| Formula | Symmetry | Method | Result |
|---|---|---|---|
| magnesium mercury oxide MgHgO₂ | R-3m | vdW-DF-C09 | cell volume V (hexagonal axes, 12 atoms) 161.1 Å³ |
| zirconium boride ZrB₁₂ | Fm-3m | HSEsol | cell volume V (52 atoms) 396.2 Å³ |
| CaRu2B2 | Fddd | DFT-r2SCAN | cell volume V 578.4 Å³; number of formula units Z 8 |
| B₃As₂Sb | I-4m2 | PET-OMAD-S (machine-learned potential) | cell volume V (Z = 2) 179.5 Å³ |